DFT results

| crystal | symmetry | theory | remark | result |
|---|---|---|---|---|
| Ag2SnF7 | C2/c | r2SCAN shifted to the HSE06 gap | - | optical absorption edge at 10 μm⁻¹ (direct transitions only) 0.85 eV; ideal solar cell efficiency η (thickness L = 0.5 μm, direct absorption) 19.8 % |
| Fe3B7O13I | F-43c | r2SCAN+U shifted to the HSE06 gap | - | optical absorption edge at 10 μm⁻¹ (direct transitions only) 4.99 eV; 589 nm absorption coefficient due to k-conserving transitions 0.00 per μm; ideal solar cell efficiency η (thickness L = 0.5 μm, direct absorption) 0.0 % |
| TlHg2UF6 | Fm-3m | r2SCAN+U shifted to the HSE06 gap | - | optical absorption edge at 10 μm⁻¹ (direct transitions only) 4.89 eV; 589 nm absorption coefficient due to k-conserving transitions 0.00 per μm; ideal solar cell efficiency η (thickness L = 0.5 μm, direct absorption) 4.7 % |
| Cs2NaYAt6 | Fm-3m | r2SCAN+rVV10 shifted to the HSE06 gap | - | optical absorption edge at 10 μm⁻¹ (direct transitions only) 4.00 eV; 589 nm absorption coefficient due to k-conserving transitions 0.00 per μm; ideal solar cell efficiency η (thickness L = 0.5 μm, direct absorption) 0.4 % |
| pyrochlore bismuth pyrotitanate | - | r2SCAN shifted to the HSE06 gap + SOC | - | optical absorption edge at 10 μm⁻¹ (direct transitions only) 3.77 eV; 589 nm absorption coefficient due to k-conserving transitions 0.00 per μm; ideal solar cell efficiency η (thickness L = 0.5 μm, direct absorption) 1.2 % |
| CsAuBr2Cl | I4/mmm | r2SCAN+rVV10 shifted to the HSE06 gap | - | optical absorption edge at 10 μm⁻¹ (direct transitions only) 0.85 eV; ideal solar cell efficiency η (thickness L = 0.5 μm, direct absorption) 24.1 % |
| Cu3CdTi4O12 | Im-3 | r2SCAN shifted to the HSE06 gap | - | optical absorption edge at 10 μm⁻¹ (direct transitions only) 3.60 eV; 589 nm absorption coefficient due to k-conserving transitions 0.00 per μm; ideal solar cell efficiency η (thickness L = 0.5 μm, direct absorption) 1.4 % |
| Rb2NaAgF6 | Fm-3m | r2SCAN shifted to the HSE06 gap | - | optical absorption edge at 10 μm⁻¹ (direct transitions only) 3.13 eV; 589 nm absorption coefficient due to k-conserving transitions 0.00 per μm; ideal solar cell efficiency η (thickness L = 0.5 μm, direct absorption) 3.9 % |
| BaNdFe2O5 | P4/mmm | r2SCAN+U shifted to the HSE06 gap | 4f levels left out | optical absorption edge at 10 μm⁻¹ (direct transitions only) 1.62 eV |
| CsBrF | I4/mmm | r2SCAN+rVV10 shifted to the HSE06 gap | - | optical absorption edge at 10 μm⁻¹ (direct transitions only) 4.64 eV; 589 nm absorption coefficient due to k-conserving transitions 0.00 per μm; ideal solar cell efficiency η (thickness L = 0.5 μm, direct absorption) 0.0 % |
| Cs2PbCdF6 | Fm-3m | r2SCAN shifted to the HSE06 gap | - | optical absorption edge at 10 μm⁻¹ (direct transitions only) 5.98 eV; 589 nm absorption coefficient due to k-conserving transitions 0.00 per μm; ideal solar cell efficiency η (thickness L = 0.5 μm, direct absorption) 0.0 % |